Calculated properties

At the SevenNet-l3i5 (machine-learned potential) level, orthorhombic HfVSiGe (space group Pmm2) (remark: doubtful: it relaxed to a cell whose proportions differ from the given one's by over 8%) shows a volume of the conventional unit cell (Z = 2) of 131.4 Å³.
According to DFT-r2SCAN, trigonal Ga7InP8 (space group P3m1) has a volume of the conventional unit cell of 338.6 Å³ and a number of formula units Z of 1.
According to DFT-r2SCAN, Al72PoO71N24 (space group Cm) has a volume of the conventional unit cell (336 atoms) of 3095 Å³.
At the PET-OMat-S+D3(BJ) (machine-learned potential) level, HgZnSeTe (space group P3m1) shows a volume of the conventional unit cell of 115.0 Å³ and a number of atoms in the cell of 4.
According to DFT (LDA), AgAlTe2 (space group I-42d) has a volume of the conventional unit cell of 463.4 Å³ and a number of formula units Z of 4.
According to DFT-PBEsol, Ag2CdGeS2Te2 (space group Fmm2) has a volume of the conventional unit cell of 846.2 Å³ and a number of formula units Z of 4.
At the rVV10 level, rhombohedral PSb2Te4 (space group R-3m) shows a volume of the conventional unit cell (hexagonal axes) of 654.5 Å³ and a number of atoms in the cell of 21.
At the r2SCAN+U level, tetragonal Mn3Pd2F10 (space group P42/mnm) shows a volume of the conventional unit cell of 404.7 Å³ and a number of atoms in the cell of 30.
At the r2SCAN+U+rVV10 level, monoclinic Ni(SO4)2 (space group C2/m) shows a volume of the conventional unit cell (22 atoms) of 268.4 Å³.
According to DFT-HSE06, Al2SiS (space group I-42d) has a volume of the conventional unit cell of 346.2 Å³, a number of atoms in the cell of 16 and a volume per atom of 21.64 Å³.
At the DFT-r2SCAN level, rhombohedral InGa4P4Sb (space group R3m) shows a volume of the conventional unit cell (hexagonal axes, 30 atoms) of 688.1 Å³.
According to PET-OMat-S (machine-learned potential), tetragonal SrPd2As2 (space group P4/nmm) has a volume of the conventional unit cell of 204.8 Å³ and a number of atoms in the cell of 10.
According to DFT-r2SCAN, tetragonal AgMnCdAlO4 (space group I-4) has a volume of the conventional unit cell of 216.9 Å³ and a number of formula units Z of 2.
At the HSEsol level, orthorhombic RbBeAuS2 (space group Cccm) shows a volume of the conventional unit cell (Z = 4) of 447.2 Å³.
According to PET-OMAD-S (machine-learned potential), tetragonal CdGeAs2 (space group P-4m2) has a volume of the conventional unit cell of 100.7 Å³ and a number of atoms in the cell of 4.
According to DFT-HSE06, tetragonal BaTiO3 has a volume of the conventional unit cell of 64.55 Å³ and a number of atoms in the cell of 5.